When Ca9Li2N4Ni2Pd5 in Pmm2 (compare: mixture) is calculated with LDA, the LDA-calculated energy gap is 0.00 eV.